Computed values

3R-copper aluminum oxide, temperature: 300
functional: HSE06 hybrid DFT
lattice thermal conductivity along c at 300 K by the Boltzmann equation in HSE06: 76.04 W/(m K)
measured: thermal conductivity = 3.5 W/(m K) (delafossite, 298 K)